DFT results

crystal; symmetry; functional; result
orthorhombic CoPd₂S₂; Ibam, no. 72; DFT (r2SCAN); density of states at the Fermi level 0.48 per eV per atom
Ca3Ga2Si3; Cmcm; DFT (r2SCAN); "electric field gradient Vzz at Ga -1.28 ×10²¹ V/m²; Ga-site field-gradient asymmetry parameter 0.33; abs(CQ) for Ga 5.31 MHz; highest ν_NQR(Ga) 2.70 MHz"
triclinic YBi₇Ti₆O₂₄; P1, no. 1; DFT (r2SCAN); "elastic tensor component C44 51.5 GPa; elastic tensor component C55 63.9 GPa; elastic tensor component C66 55.1 GPa; elastic tensor component C14 8.6 GPa; elastic tensor component C15 1.8 GPa; elastic tensor component C16 -5.8 GPa"
orthorhombic PbZrS₃; Pnma, no. 62; DFT (r2SCAN); "vibrational free energy at 50 K 32 meV atom⁻¹; vibrational free energy at 100 K 27 meV atom⁻¹; vibrational free energy at 200 K 6 meV atom⁻¹; vibrational free energy at 298 K -25 meV atom⁻¹; vibrational free energy at 600 K -164 meV atom⁻¹; vibrational free energy at 1000 K -407 meV atom⁻¹"
orthorhombic MnSnCl₄; Pmn2₁, no. 31; r2SCAN+U+rVV10; "shortest Mn–Cl bond length 2.40 Å; shortest Sn–Cl bond length 2.62 Å"
orthorhombic Ba₂SnGeTe₅; Cmc2₁, no. 36; r2SCAN+rVV10; "average Bader charge of Ba 1.40 e; average Bader charge of Sn 0.75 e; average Bader charge of Ge 0.40 e; average Bader charge of Te -0.79 e"
orthorhombic Ca₂CdBiP; Cmc2₁, no. 36; r2SCAN shifted to the HSE06 gap + spin-orbit coupling; "long-wavelength index of refraction 3.38; electronic dielectric constant 11.4; refractive index at 589 nm 4.08; optical birefringence (λ → ∞) 0.295; birefringence Δn at 589 nm 0.429; lowest photon energy with direct absorption coefficient α_dir ≥ 1 μm⁻¹ 0.94 eV"
CoF2; Pnma; hybrid DFT (HSE06); calculated lowest direct bandgap 5.13 eV